Calculated properties

testibiopalladite (PdSbTe) | DFT (PBE) | cell volume V 292.8 Å³ | number of atoms in the cell 12 | volume per atom 24.40 Å³
Rb2NbO3F in I4mm | vdW-DF2 | volume of the unit cell 245.9 Å³ | number of formula units Z 2